We ran r2SCAN on Ca3 Mg8 Sr1 (0001) in R3m (outermost layer 3 Mg, subsurface Ca, Mg, Ca, 3 Mg and Ca) and found that its work function is 3.8 eV.

When Pt1 Si1 Y1 (101) in Pnma (outermost layer Y2PtSi, subsurface Pt) is calculated with r2SCAN, the work function is 3.0 eV.

We ran PBEsol on B2 Co2 Mg1 (100) in I4/mmm (film thickness 5.1 Å) and found that its work function is 4.6 eV.

We ran r2SCAN on the (001) surface of ZrGa2 in Cmmm (ending in 3 Ga over Zr2Ga) and found that its work function is 4.1 eV.

We ran r2SCAN on N2 Rh1 Se2 Zr2 (10-11) in R-3m and found that its work function is 4.6 eV.

When Co4 Ni3 (011) in Immm (outermost layer Ni, subsurface Ni and Co) is calculated with r2SCAN, the work function is 4.6 eV.

We ran r2SCAN on inverse perovskite La3SnN (211) and found that its work function is 2.4 eV.

When Ag2 Sm1 Zn3 (11-20) in P6/mmm is calculated with r2SCAN, the work function is 3.9 eV.

When the (100) surface of Ni3Al2 in Fdd2 (8.4 Å film) is calculated with LDA, the work function is 5.0 eV.

We ran r2SCAN on Al7 O16 Sr6 (211) in I-43d (outermost layer half a plane of O, subsurface O and SrO2) and found that its work function is 3.3 eV.

We ran PBEsol on Al2 Nb1 Ti3 (10-12) in P-3m1 and found that its work function is 4.3 eV.

When Au2 Ir1 Zn5 (100) in I4/mmm (film thickness 10.0 Å) is calculated with LDA (remark: doubtful: the cells may differ in a second way, such as a distortion that only some of them made, so their differences needn't come from the stated change), the work function is 4.2 eV.

We ran r2SCAN on O12 Ti6 V1 (0001) in R-3 and found that its work function is 4.0 eV.

When the (100) surface of MgCrC in Pbcm is calculated with r2SCAN, the work function is 3.9 eV.

When Cu2 Pt1 (001) in I41/amd (film thickness 11.1 Å) is calculated with PBEsol, the work function is 5.4 eV.

When the (110) surface of YZr2Ga in Cmcm (8.3 Å film) is calculated with LDA, the work function is 3.4 eV.